DFT results

PBEsol predicts that Ti₃Sc₅As₈ (Cm) has a volume of 18.8 Å³ per atom.
r²SCAN gives AlK₃P₂ (Ibam) (+0.8% biaxial strain parallel to (001)) (remark: without LO-TO splitting) a maximum zone-center phonon frequency (no LO-TO splitting) of 369 1/cm.
r²SCAN predicts that Sn₂YLa₉ (P4/mmm) has a shortest La–La bond length of 3.56 Å, a shortest La–Sn bond length of 3.57 Å and a shortest La–Y bond length of 3.61 Å.
r2SCAN+rVV10 gives AlZnSr₃ (Cmcm) a 3d-projected electron count per Zn site in the occupied bands of 10, a DOS-weighted average of E − E_F over occupied Zn 3d states of -7.20 eV, a 3p-projected electron count per Al site in the occupied bands of 3.4 and a DOS-weighted average of E − E_F over occupied Al 3p states of -0.93 eV.
r²SCAN gives WLa₂BaO₇ (P2₁/c) (T/K = 600) a κ_ph of 1.5 W m⁻¹ K⁻¹, an isotope-pure lattice thermal conductivity (LTC) of 1.5 W m⁻¹ K⁻¹, a κ_L at 100 nm grain size of 1.3 W m⁻¹ K⁻¹, a lattice thermal diffusivity α_L of 0.55 mm²/s, an isochoric heat capacity Cv of 2.66 MJ/(m³ K) and a heat-capacity-weighted anharmonic linewidth (% of frequency) of 6.1.
r²SCAN predicts that σ-Ta2Al (P42/mnm) (at 300 K) has a median heat-carrier speed in the most thermally conductive direction of 1.8 km/s and a τ_median of heat carriers along the axis of largest κ of 48 ps.
r²SCAN predicts that Zr3Ni4Ge4 (Immm) has a plasma energy of 1.87 eV, a root-mean-square Fermi velocity of 2.60 ×10⁵ m/s, a resistivity–mean free path product (ρλ) of 48.7 ×10⁻¹⁶ Ω m², a plasma frequency along the direction where it is lowest of 1.00 eV, a maximum Drude plasma frequency of 2.36 eV and a resistivity × MFP along the best axis of 34.4 ×10⁻¹⁶ Ω m².
r2SCAN+U and HSE06 gives inverse weberite ZnFeF₅·2H₂O a highest polar longitudinal optical phonon frequency of 3673 1/cm.
r²SCAN gives AgSnF6 (P-1) an energy separation to the next valence band of the same spin of 0.27 eV.
r2SCAN+SOC predicts that CdAlSbS (R3m) (remark: The undoped crystal's own electrons and holes change the coefficient by 10 μV/K or more up to 10¹⁸ per cm³ at 600 K and up to 10¹⁹ at 900 K, and the second set's often at heavier doping and lower temperature too. Those values hang on the gap, and on giving electrons and holes the same relaxation time. r2SCAN usually makes a gap too narrow. HSE06 gives these bands a gap of 0.83 eV) has a conductivity-to-relaxation-time ratio (undoped, a direction, 300 K) of 7.2e-05 ×10¹⁸ per Ω m s, a conductivity-to-relaxation-time ratio (undoped, a direction, 600 K) of 0.023 ×10¹⁸ per Ω m s, a conductivity-to-relaxation-time ratio (undoped, a direction, 900 K) of 0.20 ×10¹⁸ per Ω m s, a conductivity-to-relaxation-time ratio (undoped, c direction, 300 K) of 5.4e-05 ×10¹⁸ per Ω m s, a conductivity-to-relaxation-time ratio (undoped, c direction, 600 K) of 0.018 ×10¹⁸ per Ω m s and a conductivity-to-relaxation-time ratio (undoped, c direction, 900 K) of 0.17 ×10¹⁸ per Ω m s.
r²SCAN gives SnNi₆Si (P4/mmm) a mean Bader basin volume V_Bader of Ni of 11.1 Å^3, a mean Bader basin volume V_Bader of Sn of 14.5 Å^3 and a mean Bader basin volume V_Bader of Si of 10.9 Å^3.
r2SCAN+rVV10 with HSE06 band edges gives a NiTe₂ contact to ML GaS (remark: this method failed a lab check: a barrier's change between two contacts, against spectra) an n-type Schottky barrier height of 0.984 eV and a p-type Schottky barrier height of 2.29 eV.
r2SCAN+rVV10 predicts that amorphous Al67Hf17La16 oxynitride with 42% N (remark: a learned potential made the glass) has a harmonic heat capacity at 100 K of 0.157 J g⁻¹ K⁻¹, a harmonic heat capacity at 150 K of 0.249 J g⁻¹ K⁻¹, a harmonic heat capacity at 200 K of 0.327 J g⁻¹ K⁻¹, a harmonic heat capacity at 250 K of 0.390 J g⁻¹ K⁻¹, a harmonic heat capacity at 300 K of 0.439 J g⁻¹ K⁻¹ and a harmonic heat capacity at 400 K of 0.506 J g⁻¹ K⁻¹.
r²SCAN gives Ni₅V (C2/m) (uniaxial strain ∥ [001]: +1.5%) a density of states within about 0.2 eV of the Fermi energy of 0.992 states/eV per atom.
sX-LDA predicts that Al₂GaAs₂Sb (P3m1) has a computed lowest direct bandgap of 0.620 eV and a hole effective mass (harmonic mean over directions) of 0.216 m_0.
PBEsol predicts that In₄Au₄Sc₂YLa (C2/m) has a lowest Γ-point phonon frequency excluding acoustic modes (imaginary reported as negative) of 24.68 1/cm.